Compound & Symmetry & Theory & Result \\
\hline
TaTiGe₂Si₂ & F222, orthorhombic & PBE & unit-cell volume 368.5 Å³; number of formula units Z 4; volume per atom 15.36 Å³ \\
ordered Ga₀.₈₇₅Al₀.₁₂₅P & R3m, rhombohedral & PET-OMAD-S (machine-learned potential) & unit-cell volume (hexagonal axes, 48 atoms) 967.3 Å³ \\